crystal  space group  expt.  method  remark  result
AsMn8Se7  P-6m2  -  DFT-PBEsol  -  density 6.56 g/cm³; energy above competing phases 84 meV/atom; states at Fermi level 0.30 per eV per atom
amorphous Al0.67Hf0.17Mg0.16O1.505  -  -  r2SCAN+rVV10  a learned potential made the glass  density 4.596 g/cm³; Young's modulus 153.798 GPa; mean coordination of the cations 4.907; mean bond length 1.906 Å; formation energy -3.289 eV/atom
AlMn6Nb2Ti3  P-3m1  -  DFT-PBEsol  -  density 7.19 g/cm³; energy above competing phases 69 meV/atom; states at Fermi level 1.01 per eV per atom
rutile TaO2  P42/mnm  density 10 g/cm³ (tetragonal, 298 K)  DFT-r2SCAN  -  density 10.06 g/cm³; energy above competing phases 84 meV/atom; cohesive energy 7.35 eV/atom; states at Fermi level 0.37 per eV per atom
amorphous As9Ge16Se68Si7  -  -  r2SCAN+rVV10  a learned potential made the glass  density 3.98 g/cm³
amorphous Si0.63Ta0.37OxNy (N/(N+O) = 0.12)  -  -  a learned potential  -  density 4.150 g/cm³; number density 65.315 atoms/nm³; mean coordination of the cations 4.406
NbO6Sr2Zr  I4/m  -  DFT-r2SCAN  -  density 5.596 g/cm³; mean distance to the nearest neighbour 2.153 Å; lattice constant a 5.725 Å; lattice constant c 8.245 Å; mean distance from the Nb site to its 6 nearest neighbours 2.023 Å
Hf3O8Si  P-43m  -  DFT-r2SCAN  -  density 9.20 g/cm³; cohesive energy 7.43 eV/atom
triclinic strontium pyrovanadate  -  -  DFT-r2SCAN  -  density 4.04 g/cm³; energy above competing phases -33 meV/atom; cohesive energy 6.02 eV/atom
MoO6Zr2  P-1  -  r2SCAN+U  -  density 6.08 g/cm³; energy above competing phases 74 meV/atom
CoRu  P63/mmc  -  DFT-r2SCAN  -  density 10.69 g/cm³; energy above competing phases 234 meV/atom; cohesive energy 5.28 eV/atom; states at Fermi level 1.01 per eV per atom
Ge4H8N2S2  C2/c  -  r2SCAN+rVV10  -  density 2.851 g/cm³; mean distance to the nearest neighbour 1.604 Å; lattice constant a 13.54 Å; lattice constant b 5.425 Å; lattice constant c 12.57 Å; β of the conventional cell 99.52 °
Mo2Ni6P3  Pmmn  Mo2Ni6P3 (orthorhombic): density 7.63 g/cm³ (directly measured density)  DFT-r2SCAN  -  density 8.36 g/cm³; energy above competing phases -1 meV/atom; cohesive energy 4.97 eV/atom; states at Fermi level 0.62 per eV per atom
AlLaN2  P21/c  -  DFT-r2SCAN  -  density 5.46 g/cm³; energy above competing phases 60 meV/atom; cohesive energy 5.81 eV/atom
C4N2ScTi5  P-3m1  -  DFT-r2SCAN  -  density 4.87 g/cm³; states at Fermi level 0.155 per eV per atom
PtGaO4  I41md  -  DFT-r2SCAN  -  density 8.71 g/cm³; energy above competing phases 34 meV/atom; cohesive energy 4.43 eV/atom; states at Fermi level 0.14 per eV per atom
thallium tungstate (Tl2WO4)  P-3m1  Tl2WO4 (hexagonal): density 7.854 g/cm³  DFT-r2SCAN  -  density 7.79 g/cm³; energy above competing phases 10 meV/atom; cohesive energy 5.11 eV/atom
AlBa2Cu4Si  P-3m1  -  DFT-r2SCAN  -  density 5.49 g/cm³; energy above competing phases 14 meV/atom; cohesive energy 3.74 eV/atom; states at Fermi level 0.36 per eV per atom
Y36WMo5O72  P-1  -  DFT-r2SCAN  -  density 5.42 g/cm³; energy above competing phases 0 meV/atom; cohesive energy 6.98 eV/atom
N6Si2Ta2Ti  R-3m  -  DFT-r2SCAN  -  density 7.93 g/cm³; cohesive energy 6.71 eV/atom; states at Fermi level 0.09 per eV per atom
BaGa4Ge3  P4/mmm  -  DFT-r2SCAN  -  density 6.027 g/cm³; mean distance to the nearest neighbour 2.693 Å; lattice constant a 4.895 Å; lattice constant c 7.292 Å; mean distance from the Ge site to its first shell of neighbours 2.703 Å
FePtSc2  P4/mmm  -  DFT-r2SCAN  -  density 8.25 g/cm³
TbFeO3  Pnma  density 7.657 g/cm³ (single crystal, X-ray density, X-ray diffraction)  r2SCAN+U  -  density 7.69 g/cm³; energy above competing phases -19 meV/atom
Bi13H4Ta3  Pmma  -  DFT-r2SCAN  -  density 10.35 g/cm³; energy above competing phases 86 meV/atom; cohesive energy 3.12 eV/atom; states at Fermi level 0.23 per eV per atom